DFT results

MoPd2 [R-3m] by DFT (r2SCAN) => electronic density of states near the Fermi level (within about 0.2 eV) 0.997 states/eV per atom, mean Fermi velocity ⟨vF⟩ 4.362 10⁵ m/s
AuSn2 [C2/c, no. 15] by hybrid DFT (HSE06) => electronic density of states near the Fermi level (within about 0.2 eV) 0.368 states/eV per atom
HfWZr2C4 [Pmmm, no. 47], lattice parameters set to HfWTi2C4 values by DFT (r2SCAN) => electronic density of states near the Fermi level (within about 0.2 eV) 0.280 states/eV per atom
In3Ag2Co2Sb3 [P3m1, no. 156], -1.2% [1-100] uniaxial strain by DFT (r2SCAN) => electronic density of states near the Fermi level (within about 0.2 eV) 0.497 states/eV per atom, E_strain 0.567 meV/atom, uniaxial normal stress (compression negative) -0.729 GPa
Zn4S2SeTe [R3m, no. 160] by DFT (LDA) => electronic density of states near the Fermi level (within about 0.2 eV) 0.186 states/eV per atom
CaGaIn5 [P4/mmm, no. 123] by MS1 => electronic density of states near the Fermi level (within about 0.2 eV) 0.385 states/eV per atom
BaMgPdAl(11-20) surface [R3m, no. 160], 4.5 Å thick film by hybrid DFT (HSE06) => electronic density of states near the Fermi level (within about 0.2 eV) 0.859 states/eV per atom
CrNiCo4Al2 [R-3m, no. 166] by DFT (r2SCAN) => electronic density of states near the Fermi level (within about 0.2 eV) 0.503 states/eV per atom, spin polarization near the Fermi level 59.88 %, maximum local spin moment 1.603 Bohr magnetons
Sr2MnO3 [Immm, no. 71], uniaxial ε_[010] = +1%, ε⊥ = 0 by hybrid DFT (HSE06) => electronic density of states near the Fermi level (within about 0.2 eV) 0.079 states/eV per atom, spin polarization near the Fermi level -3.90 %, E_strain 1.034 meV/atom, uniaxial normal stress (compression negative) 2.227 GPa
ditungsten carbide (W2C) [Pnnm, no. 58] by optB88-vdW => electronic density of states near the Fermi level (within about 0.2 eV) 0.522 states/eV per atom
Ti2Ag [I4/mmm], +2% uniaxial strain along [100] by rSCAN => electronic density of states near the Fermi level (within about 0.2 eV) 0.536 states/eV per atom, mean Fermi velocity ⟨vF⟩ 3.901 10⁵ m/s, E_strain 2.595 meV/atom, uniaxial normal stress (compression negative) 2.333 GPa
Ca2YZn3, (110) film, about 8 Å thick by rev-vdW-DF2 => electronic density of states near the Fermi level (within about 0.2 eV) 1.009 states/eV per atom
RuPt [P4/mmm, no. 123], sheared by +4.5% between the [100] and [001] axes by GAM => electronic density of states near the Fermi level (within about 0.2 eV) 1.611 states/eV per atom, mean Fermi velocity ⟨vF⟩ 4.141 10⁵ m/s, E_strain 19.95 meV/atom, shear stress component 9.590 GPa
Ta2AuAl, slab model of the (110) surface, thickness ≈ 8 Å, In substituted for the outermost Al by DFT (PBEsol) => electronic density of states near the Fermi level (within about 0.2 eV) 0.728 states/eV per atom
scandium diboride (ScB2) [C2/m, no. 12], lattice parameters set to ScC2 values by DFT (PBEsol) => electronic density of states near the Fermi level (within about 0.2 eV) 0.417 states/eV per atom
Ti4RuAlC2 [P-6m2] by SCAN => electronic density of states near the Fermi level (within about 0.2 eV) 0.632 states/eV per atom
Ba2In(010) surface [Pnma, no. 62], 11.7 Å thick film by DFT (PBEsol) => electronic density of states near the Fermi level (within about 0.2 eV) 0.972 states/eV per atom
Cr2ZrS4, slab model of the (001) surface, slab thickness of about 11 Å, surface indexed in the ordered cell by DFT (PBEsol) => electronic density of states near the Fermi level (within about 0.2 eV) 0.513 states/eV per atom, spin polarization near the Fermi level 38.34 %, maximum local spin moment 2.720 Bohr magnetons
HfRu2Sb2 [I4/mmm, no. 139] by DFT (LDA) => electronic density of states near the Fermi level (within about 0.2 eV) 0.463 states/eV per atom
PdTl6 [P4/mmm], on the lattice of PdIn6 by DFT (r2SCAN) => electronic density of states near the Fermi level (within about 0.2 eV) 0.492 states/eV per atom
FeIr7 [Fm-3m, no. 225], pressure: 20 GPa by r2SCAN+SOC (remark: not the ground state; doubtful) => electronic density of states near the Fermi level (within about 0.2 eV) 0.763 states/eV per atom
W2RuPt [Cmmm, no. 65] by DFT (r2SCAN) => electronic density of states near the Fermi level (within about 0.2 eV) 0.525 states/eV per atom, mean Fermi velocity ⟨vF⟩ 5.803 10⁵ m/s, orientationally averaged unscreened plasma frequency 6.578 eV, ρ0λ averaged over transport directions 8.697 10⁻¹⁶ Ω m²
Nb2Zr4B3C [C2, no. 5] by WC => electronic density of states near the Fermi level (within about 0.2 eV) 0.701 states/eV per atom
TiTe2 [P63mc], +3% biaxial strain in the (0001) plane by r2SCAN+D3(BJ) => electronic density of states near the Fermi level (within about 0.2 eV) 0.460 states/eV per atom, E_strain 11.74 meV/atom, mean in-plane normal stress in the tension-positive convention 2.314 GPa